We ran r²SCAN+D4 on UO2(SeO3) [P2_1/m] and found that its net magnetic moment μ is 0.00 μB per atom.